Computed values

Q: What does r²SCAN give for ScTiCu₄ZnAl in P4/mmm, tetragonal?
A: The unscreened intraband plasma energy is 4.27 eV, the lowest plasmon energy is 14.76 eV, the plasmonic quality factor −ε1/ε2 at 633 nm is 0.09, the solar absorptance at zero transmittance is 46 %, the daylight transmittance of a 10 nm film is 39 % and the width of the photon-energy range with hyperbolic dispersion is 0.00 eV.

Task: estimate the r²SCAN+rVV10 result for Li₂NpPuBr₈ in P1̄, triclinic.
Answer: energy above the convex hull 71 meV atom⁻¹, crystal binding energy relative to isolated atoms 3.78 eV/atom, mass per unit volume 5.16 g/cc and formation energy with SOC -1.773 eV/atom

Task: estimate the r²SCAN result for Ti₃Mn₂Cu in P4/mmm, tetragonal.
Answer: saturation magnetic polarisation Js 0.25 T and spin polarization at EF -32 %

Task: estimate the r²SCAN result for Ni₉AuSb₂ in P4/mmm, tetragonal.
Answer: V/N 12 A^3/atom

Task: estimate the r²SCAN+rVV10 result for C₁₁H₁₄BCoF₄ in Cc, monoclinic.
Answer: energy above the convex hull 113 meV atom⁻¹, crystal binding energy relative to isolated atoms 4.80 eV/atom and mass per unit volume 1.73 g/cc

Task: estimate the r²SCAN+U shifted to the HSE06 gap result for BaV₁₀O₁₇ in C2/c, monoclinic.
Answer: long-wavelength limit of the optical refractive index n∞ 2.56, high-frequency dielectric constant ε∞ 6.55, refractive index at 589 nm 3.42, double refraction at long wavelengths 0.523, Δn(589 nm) 1.429 and E_onset (direct absorption, α = 1/μm) 2.05 eV

Q: What does HSE06 give for Ge₂Si (1 0 0) in Cmc2₁, orthorhombic (H-terminated 11.8 Å slab)?
A: The valence band maximum below the vacuum level is 4.8 eV.

Q: What does r²SCAN shifted to the HSE06 gap give for CsKAuF₆ in Cm, monoclinic?
A: The RI at 589 nm (14° from the c axis) is 1.66, the refractive index along the b axis at 589 nm is 1.69 and the n (λ = 589 nm, E at 14° to a) is 1.81.